First-principles data

Compound & Symmetry & Theory & Result \\
\hline
cubic Rb$_3$Bi & - & PET-OMAD-S (machine-learned potential) & unit cell volume (16 atoms) 708.6 Å³; volume per atom 44.29 Å³ \\
Hf3 P4 Ti1 & P3m1 & r2SCAN+SOC & unit cell volume (8 atoms) 138.7 Å³ \\
CaCu2Au2Al8 & C2/m & PBEsol & unit-cell volume (Z = 2) 419.6 Å³ \\
Co2 Ni4 Pt3 & C2/m & EAM (force field) & cell volume (Z = 2) 215.0 Å³ \\
C1 La2 Ni1 Pd1 & P4/mmm & r²SCAN & unit cell volume (Z = 1) 102.6 Å³ \\
Al3 In3 P2 Sb4 & P3m1 & HSE06 & cell volume (Z = 1) 347.2 Å³ \\
Al5 Cu1 Ni2 Ti2 & P4/mbm & MACE-MPA-0 (machine-learned potential) & unit cell volume 285.0 Å³; number of atoms in the cell 20 \\
Cs1 Li3 S12 Ta4 & Im-3 & MACE-MPA-0 (machine-learned potential) & unit cell volume 820.9 Å³; number of formula units Z 2 \\
AgCuAl2Te4 & I-42m & r²SCAN & unit-cell volume (Z = 2) 463.4 Å³; volume per atom 28.96 Å³ \\
ZrNbBe2B2 & P63/mmc & r²SCAN & cell volume V (Z = 2) 130.1 Å³; volume per atom 10.84 Å³ \\
RbAu3Se2 & P-3m1 & r²SCAN & volume of the conventional unit cell 178.1 Å³; number of atoms in the cell 6 \\
C$_{21}$H$_{21}$OP & R3 & r2SCAN+rVV10 & cell volume (hexagonal axes) 1242 Å³; number of atoms in the cell 132 \\
Al7 Ru1 & Fmmm & r²SCAN & cell volume V (Z = 4) 478.6 Å³; volume per atom 14.96 Å³ \\
Os1 Tb1 Te4 Tm4 & P2$_1$/m & r2SCAN+rVV10 & unit-cell volume 560.4 Å³; number of atoms in the cell 20 \\
Pt2 Ru1 Sc3 & P-3m1 & r²SCAN & unit-cell volume 102.8 Å³; number of atoms in the cell 6 \\
Bi1 Ca1 O6 Sc2 & R3 & r²SCAN & unit cell volume (hexagonal axes) 393.0 Å³; number of formula units Z 3; volume per atom 13.10 Å³ \\